With PBEsol+DMFT at 600 K with a fixed double counting, paramagnetic, we obtain for Co₃NiCu₆ (R3m) (double counting: fixed, bands: pbesol, kelvin: 600) an E_g (DMFT, paramagnetic) of 0.0 eV, a DMFT mass renormalization of 2.30, a DMFT electronic specific heat coefficient per formula unit of 97.0 mJ/(mol K²), a largest long-lived local moment of the paramagnet along a single axis from dynamical mean-field theory of 1.00 Bohr magnetons and a maximum root-mean-square z component of the instantaneous local moment in DMFT of 1.65 Bohr magnetons.
Calculations on La4Co3GeC3 (Pm-3n) (double counting: fixed, bands: pbesol, kelvin: 600) with PBEsol+DMFT at 600 K with a fixed double counting, paramagnetic yield an E_g (DMFT, paramagnetic) of 0.0 eV, a DMFT mass renormalization of 2.12, a DMFT electronic specific heat coefficient per formula unit of 84.7 mJ/(mol K²), a largest long-lived local moment of the paramagnet along a single axis from dynamical mean-field theory of 0.79 Bohr magnetons and a maximum root-mean-square z component of the instantaneous local moment in DMFT of 1.59 Bohr magnetons.
With PBEsol+DMFT at 600 K with a fixed double counting, paramagnetic, we obtain for spinel CdCr₂S₄ (Fd-3m) (double counting: fixed, bands: pbesol, kelvin: 600) an E_g (DMFT, paramagnetic) of 1.4 eV, a largest long-lived local moment of the paramagnet along a single axis from dynamical mean-field theory of 3.15 Bohr magnetons and a maximum root-mean-square z component of the instantaneous local moment in DMFT of 3.36 Bohr magnetons. In the lab, CdCr2S4 (spinel, Fd-3m) shows an optical gap of 1.6 eV (300 K, approximate).
Calculations on CoTi₂N₂ (P4/nmm) (j: 0.3, double counting: fixed, bands: r2scan, kelvin: 600) with r2SCAN+DMFT at 600 K with J = 0.3 eV and a fixed double counting, paramagnetic yield an E_g (DMFT, paramagnetic) of 0.0 eV, a largest long-lived local moment of the paramagnet along a single axis from dynamical mean-field theory of 0.59 Bohr magnetons and a maximum root-mean-square z component of the instantaneous local moment in DMFT of 1.42 Bohr magnetons.
Calculations on Ti₄CrC₄ (I4/m) (u: 6.9, j: 0.3, double counting: fixed, bands: pbesol, kelvin: 600) with PBEsol+DMFT at 600 K with U = 6.9 eV, J = 0.3 eV and a fixed double counting, paramagnetic yield an E_g (DMFT, paramagnetic) of 0.0 eV, a DMFT mass renormalization of 1.38, a DMFT electronic specific heat coefficient per formula unit of 18.1 mJ/(mol K²), a largest long-lived local moment of the paramagnet along a single axis from dynamical mean-field theory of 0.57 Bohr magnetons and a maximum root-mean-square z component of the instantaneous local moment in DMFT of 1.86 Bohr magnetons.
With PBEsol+DMFT at 600 K with a fixed double counting, paramagnetic, we obtain for NbVN2 (P63/mmc) (double counting: fixed, bands: pbesol, kelvin: 600) an E_g (DMFT, paramagnetic) of 0.0 eV, a DMFT mass renormalization of 1.84, a DMFT electronic specific heat coefficient per formula unit of 8.9 mJ/(mol K²), a largest long-lived local moment of the paramagnet along a single axis from dynamical mean-field theory of 0.81 Bohr magnetons and a maximum root-mean-square z component of the instantaneous local moment in DMFT of 1.93 Bohr magnetons.
Calculations on Mn₅C₂ (C2/c) with r2SCAN+DMFT at 600 K with a fixed double counting, paramagnetic yield an E_g (DMFT, paramagnetic) of 0.0 eV, a maximum root-mean-square z component of the instantaneous local moment in DMFT of 2.58 Bohr magnetons and a largest long-lived local moment of the paramagnet along a single axis from dynamical mean-field theory of 1.64 Bohr magnetons.
With PBEsol+DMFT at 600 K with a fixed double counting, paramagnetic, we obtain for Ni₂Pd₂Au (P4/mmm) an E_g (DMFT, paramagnetic) of 0.0 eV, a maximum root-mean-square z component of the instantaneous local moment in DMFT of 1.07 Bohr magnetons and a largest long-lived local moment of the paramagnet along a single axis from dynamical mean-field theory of 0.70 Bohr magnetons.
With PBEsol+DMFT at 600 K with a fixed double counting, paramagnetic, we obtain for ZrTiVMn₃ (P6₃mc) (double counting: fixed, bands: pbesol, kelvin: 600) an E_g (DMFT, paramagnetic) of 0.0 eV, a DMFT mass renormalization of 1.40, a DMFT electronic specific heat coefficient per formula unit of 25.4 mJ/(mol K²), a largest long-lived local moment of the paramagnet along a single axis from dynamical mean-field theory of 0.50 Bohr magnetons and a maximum root-mean-square z component of the instantaneous local moment in DMFT of 2.04 Bohr magnetons.
With r2SCAN+DMFT at 600 K with a fixed double counting, paramagnetic, we obtain for Mn3Ga2Al2 (Cmmm) (double counting: fixed, bands: r2scan, kelvin: 600) an E_g (DMFT, paramagnetic) of 0.0 eV, a DMFT local moment m_loc on long timescales of 2.53 Bohr magnetons and a DMFT local moment μ_loc (instantaneous) of 2.961 Bohr magnetons.
With r2SCAN+DMFT at 600 K with a fixed double counting, paramagnetic, we obtain for Co₂PdZn₂ (I4/mmm) (double counting: fixed, bands: r2scan, kelvin: 600) an E_g (DMFT, paramagnetic) of 0.0 eV, a largest long-lived local moment of the paramagnet along a single axis from dynamical mean-field theory of 0.60 Bohr magnetons and a maximum root-mean-square z component of the instantaneous local moment in DMFT of 1.47 Bohr magnetons.
With PBEsol+DMFT at 600 K with a fixed double counting, paramagnetic, we obtain for Ti₃TaGa₂N₂ (P3m1) an E_g (DMFT, paramagnetic) of 0.0 eV, a DMFT mass renormalization of 1.15, a DMFT electronic specific heat coefficient per formula unit of 9.3 mJ/(mol K²), a maximum root-mean-square z component of the instantaneous local moment in DMFT of 1.56 Bohr magnetons and a largest long-lived local moment of the paramagnet along a single axis from dynamical mean-field theory of 0.13 Bohr magnetons.